1. monoclinic MnSbSe2I (C2/m): r²SCAN+rVV10 and HSE06 strongest infrared line wavenumber 112 1/cm, IIR of the strongest band 478 km/mol, total infrared intensity 1585 km/mol, highest polar LO phonon frequency 231 1/cm
2. KCu2VS4 (Ama2): r2SCAN strongest infrared line wavenumber 484 1/cm, IIR of the strongest band 243 km/mol, total infrared intensity 1083 km/mol, highest polar LO phonon frequency 497 1/cm
3. orthorhombic BaSnS3 (barium tin sulfide) (Pnma): r²SCAN+rVV10 and r²SCAN strongest infrared line wavenumber 167 1/cm, IIR of the strongest band 669 km/mol, total infrared intensity 2173 km/mol, highest polar LO phonon frequency 340 1/cm
4. HfZrSeS5 (Pm): r²SCAN+rVV10 and r²SCAN strongest infrared line wavenumber 239 1/cm, IIR of the strongest band 593 km/mol, total infrared intensity 1856 km/mol, highest polar LO phonon frequency 531 1/cm
5. 1:2 ordered perovskite Ba3CoTa2O9: r²SCAN+U and HSE06 strongest infrared line wavenumber 213 1/cm, IIR of the strongest band 6353 km/mol, total infrared intensity 16756 km/mol, highest polar LO phonon frequency 813 1/cm
6. rhombohedral Sr2Pt3O8 (strontium platinum oxide) (R-3m): r2SCAN strongest infrared line wavenumber 511 1/cm, IIR of the strongest band 4150 km/mol, total infrared intensity 6770 km/mol, highest polar LO phonon frequency 658 1/cm
7. Hg2Zn2OF6 (Fd-3m): r2SCAN strongest infrared line wavenumber 281 1/cm, IIR of the strongest band 1057 km/mol, total infrared intensity 2777 km/mol, highest polar LO phonon frequency 473 1/cm
8. trigonal InCrTeO6 (P-31c): r²SCAN+U and HSE06 strongest infrared line wavenumber 499 1/cm, IIR of the strongest band 2130 km/mol, total infrared intensity 6239 km/mol, highest polar LO phonon frequency 749 1/cm